Formula; Symmetry; System; Theory; Minimum ΔE_swap for one atom pair (MLIP energies and geometries, no DFT relaxation) [eV]; Energy above the parent crystal of the most favorable other chemical ordering, from a machine-learning interatomic potential in cells optimized by it and not by DFT (smallest cells, or any if clearly below the parent) [meV atom⁻¹]
Cu2ZnSiSe3S; P1; pair: Cu Zn; a learned potential; 0.29; 7
B₆TaV₃; #38; pair: Ta V; a learned potential; -0.12; -20